At the r2SCAN meta-GGA level, Cr2Ni5Rh intermetallic (#71) shows a net magnetic moment of 3.51 μB per formula unit.
At the r2SCAN meta-GGA level, Ce2NiCrS5 (cerium nickel chromium sulfide) (#36) shows a magnetic moment per formula unit of 4.00 μB.
According to r2SCAN meta-GGA, RhPd2Pt2 intermetallic (#12) has a net moment m per formula unit of 2.67 μ_B.
According to r2SCAN meta-GGA, ZrTa2C (zirconium tantalum carbide) (#65) has a magnetic moment of 0.00 μB/formula unit.
At the r2SCAN meta-GGA level, LaWN3 (C2/c) shows a magnetic moment per formula unit of 0.00 μB.
At the DFT (PBE) level, Sr3Fe2Ni4P6 (Immm) (remark: another spin order may be lower) shows a magnetic moment per formula unit of 2.65 μB.
According to DFT (PBE), RbFe2As2 (rubidium iron arsenide) (#139) (remark: other calculations of this phase find no net moment) has a magnetic moment per formula unit of 1.64 μB.
At the HSE06 hybrid DFT level, K3Ni2F8 (potassium nickel fluoride) (#51) shows a magnetic moment of 0.00 μB/formula unit.